Calculated properties

SrRh3Zn2 (P6/mmm); SevenNet-0 (machine-learned potential); cell volume V (Z = 1) 109.3 Å³; volume per atom 18.21 Å³
LaBi3Ti3O12 (Pc); r2SCAN; cell volume V (Z = 2) 487.9 Å³
PdSe (P63/mmc); SevenNet-l3i5 (machine-learned potential); cell volume V (Z = 2) 75.87 Å³
LiSi5 (P-3m1); r2SCAN+rVV10; cell volume V 227.2 Å³; number of atoms in the cell 12; volume per atom 18.93 Å³
ordered In0.75Ga0.25Sb (Pm-3m); r2SCAN; cell volume V (8 atoms) 217.6 Å³
ordered Ba0.5Ca0.5TiO3 (P4mm); rigid-ion Morse (force field) (remark: doubtful: it relaxed to a cell whose proportions differ from the given one's by over 8%); cell volume V 121.2 Å³; number of atoms in the cell 10; volume per atom 12.12 Å³
LaCo2Ga (Pmma); r2SCAN; cell volume V (8 atoms) 146.6 Å³
Hf4Zr4Mo3WIr4 (P-43m); HSE06; cell volume V 281.5 Å³; number of formula units Z 1
Zr2CdC (P63/mmc); r2SCAN+rVV10; cell volume V 145.4 Å³; number of formula units Z 2
Sr2HfSnO6 (C2/m); r2SCAN; cell volume V 269.1 Å³; number of formula units Z 2
MgZn3O4 (Pm); r2SCAN; cell volume V (8 atoms) 94.83 Å³; volume per atom 11.85 Å³
Cd4TeSe3 (P-43m); MACE-MPA-0 (machine-learned potential); cell volume V 254.4 Å³; number of atoms in the cell 8